{"compound": "LaYSc₂O₈", "space_group": "Cm", "method": "DFT-PBEsol", "volume of the conventional unit cell [Å³]": 291.8, "number of formula units Z": 2}
{"compound": "Nb₂CoNiSi₂", "space_group": "R-3m", "method": "DFT (r2SCAN)", "volume of the unit cell (hexagonal axes, 18 atoms) [Å³]": 275.2, "volume per atom [Å³]": 15.29}
{"compound": "CaPd₄Pt₂", "space_group": "I4/mmm", "method": "DFT (r2SCAN)", "cell volume V (14 atoms) [Å³]": 236.7}
{"compound": "Ag₄Cu", "space_group": "Pmmm", "method": "SevenNet-l3i5 (machine-learned potential)", "volume of the conventional unit cell [Å³]": 168.9, "number of atoms in the cell": 10}